Within r2SCAN, a Pb3(PO4)2(100) slab in C2/c, No. 15 (top layer a half-occupied layer of Pb, then O, from the bulk band edges) is found to have a CBM depth below vacuum of 1.78 eV.
Within HSE06, a La3InO6(110) slab in Cmc2_1, No. 36 (top layer O, then La, from the bulk band edges) is found to have a CBM depth below vacuum of 1.53 eV.